HfCe2Se5 (Pnma, #62) was studied in r²SCAN shifted to the HSE06 gap, where its long-wavelength refractive index equals 2.95, its high-frequency dielectric constant ε∞ equals 8.71, its refractive index at a wavelength of 589 nm equals 3.26, its optical birefringence (λ → ∞) equals 0.107, its 589 nm birefringence equals 0.069 and its direct-transition absorption onset at α = 1 × 10⁴ cm⁻¹ equals 1.47 eV.
CoMgFrF6 (Imma, #74) was studied in r²SCAN+U shifted to the HSE06 gap, where its long-wavelength refractive index equals 1.55, its high-frequency dielectric constant ε∞ equals 2.39, its refractive index at a wavelength of 589 nm equals 1.56, its optical birefringence (λ → ∞) equals 0.017, its 589 nm birefringence equals 0.020 and its Abbe number equals 38.
Within r²SCAN shifted to the HSE06 gap, OsIn3K3O8 (R-3m, #166) is found to have a long-wavelength refractive index of 1.97, a high-frequency dielectric constant ε∞ of 3.87, a refractive index at a wavelength of 589 nm of 1.92, an optical birefringence (λ → ∞) of 0.218, a 589 nm birefringence of 0.398 and a direct-transition absorption onset at α = 1 × 10⁴ cm⁻¹ of 1.86 eV.
Cd3Cs2F8 (C2/m, #12) was studied in r²SCAN shifted to the HSE06 gap, where its long-wavelength refractive index equals 1.47, its high-frequency dielectric constant ε∞ equals 2.17, its refractive index at a wavelength of 589 nm equals 1.48, its optical birefringence (λ → ∞) equals 0.012, its 589 nm birefringence equals 0.013 and its Abbe number equals 69.
AlBi2S4Br (C2/m, #12) was studied in r²SCAN shifted to the HSE06 gap + spin-orbit coupling, where its long-wavelength refractive index equals 2.98, its high-frequency dielectric constant ε∞ equals 8.88, its refractive index at a wavelength of 589 nm equals 3.51, its optical birefringence (λ → ∞) equals 0.273, its 589 nm birefringence equals 0.406 and its direct-transition absorption onset at α = 1 × 10⁴ cm⁻¹ equals 2.16 eV.
Ba5Re3O15F (P63cm) was studied in r²SCAN shifted to the HSE06 gap, where its long-wavelength refractive index equals 1.98, its high-frequency dielectric constant ε∞ equals 3.91, its refractive index at a wavelength of 589 nm equals 2.03, its optical birefringence (λ → ∞) equals 0.080, its 589 nm birefringence equals 0.095 and its Abbe number equals 24.
Within r²SCAN+U shifted to the HSE06 gap, KMn(HCO2)3 (C2/c, #15) is found to have a long-wavelength refractive index of 1.56, a high-frequency dielectric constant ε∞ of 2.44, a refractive index at a wavelength of 589 nm of 1.58, an optical birefringence (λ → ∞) of 0.100, a 589 nm birefringence of 0.106 and an Abbe number of 48.
Na8P8O24·6H2O (P-1, #2) was studied in r²SCAN shifted to the HSE06 gap, where its long-wavelength refractive index equals 1.47, its high-frequency dielectric constant ε∞ equals 2.17, its refractive index at a wavelength of 589 nm equals 1.48, its optical birefringence (λ → ∞) equals 0.026, its 589 nm birefringence equals 0.027 and its Abbe number equals 81.
Ca3Mg2Cu2P4 (P-3m1) was studied in r²SCAN shifted to the HSE06 gap, where its long-wavelength refractive index equals 2.97, its high-frequency dielectric constant ε∞ equals 8.80, its refractive index at a wavelength of 589 nm equals 3.56, its optical birefringence (λ → ∞) equals 0.147, its 589 nm birefringence equals 0.374 and its direct-transition absorption onset at α = 1 × 10⁴ cm⁻¹ equals 2.03 eV.
CeRb2Cs3F9 (P-3m1, #164) was studied in r²SCAN shifted to the HSE06 gap, where its long-wavelength refractive index equals 1.45, its high-frequency dielectric constant ε∞ equals 2.10, its refractive index at a wavelength of 589 nm equals 1.46, its optical birefringence (λ → ∞) equals 0.014, its 589 nm birefringence equals 0.015 and its Abbe number equals 57.
Within r²SCAN shifted to the HSE06 gap, LaSeO3F (P-1, #2) is found to have a long-wavelength refractive index of 1.68, a high-frequency dielectric constant ε∞ of 2.83, a refractive index at a wavelength of 589 nm of 1.71, an optical birefringence (λ → ∞) of 0.160, a 589 nm birefringence of 0.172 and an Abbe number of 43.
Eu(OH)Br·2H2O (P4/nmm, #129) was studied in r²SCAN+rVV10 shifted to the HSE06 gap, where its long-wavelength refractive index equals 1.73, its high-frequency dielectric constant ε∞ equals 2.98, its refractive index at a wavelength of 589 nm equals 1.75, its optical birefringence (λ → ∞) equals 0.020, its 589 nm birefringence equals 0.024 and its Abbe number equals 36.